Computed values

Crystal  Space group  Functional  Result
La2ThSiTe3  No. 19  r²SCAN+rVV10  calculated density 7.26 g cm⁻³; energy relative to the most stable decomposition products 130 meV per atom; E_coh 5.31 eV/atom
ScMg3Rh4  No. 166  r2SCAN  calculated density 7.26 g cm⁻³; energy relative to the most stable decomposition products -2 meV per atom; E_coh 4.53 eV/atom; total DOS at the Fermi energy 0.43 per eV per atom
AcIrP  P213  r2SCAN  calculated density 11.26 g cm⁻³; energy relative to the most stable decomposition products 1 meV per atom; E_coh 5.94 eV/atom; total DOS at the Fermi energy 0.47 per eV per atom
ordered Hf0.5Zr0.5O2  No. 115  r2SCAN  calculated density 8.25 g cm⁻³; energy relative to the most stable decomposition products 38 meV per atom; E_coh 7.64 eV/atom